Computed values

| compound | symmetry | functional | theoretical electronic band gap [eV] |
|---|---|---|---|
| PbAu3Pd4 | I4/mmm | DFT-r2SCAN | 0.00 |
| RaTe3 | P-421m | r2SCAN+rVV10 | 1.16 |